Simulation summary

Ni3Ga2 (R-3m, #166)
functional: DFT (r2SCAN)
11 component of the elastic stiffness tensor in Voigt notation: 322 GPa
12 component of the elastic stiffness tensor in Voigt notation: 145 GPa
13 component of the elastic stiffness tensor in Voigt notation: 108 GPa
33 component of the elastic stiffness tensor in Voigt notation: 269 GPa
44 component of the elastic stiffness tensor in Voigt notation: 60.3 GPa
14 component of the elastic stiffness tensor in Voigt notation: -54.3 GPa